Computed values

With r²SCAN+U, we obtain for magnesiochromite (MgCr2O4) (temperature: 600) (remark: without scattering by spins) a r2SCAN+U Boltzmann-transport lattice thermal conductivity κl along the highest-κ direction at 600 K of 24.11 W/(m·K), an average lattice thermal conductivity of the isotopically pure crystal at 600 K (BTE, r2SCAN+U) of 24.42 W/(m·K), a lattice thermal conductivity along the a axis at 600 K from the Boltzmann transport equation with r2SCAN+U of 24.11 W/(m·K), a κ_lat,b (600 K, BTE, r²SCAN+U) of 24.11 W/(m·K) and a lattice thermal conductivity along the c axis at 600 K (BTE, r2SCAN+U) of 24.11 W/(m·K).